Simulation summary

cubic NbCo (No. 221) by r2SCAN → cell volume (Z = 1) 29.26 Å³, volume per atom 14.63 Å³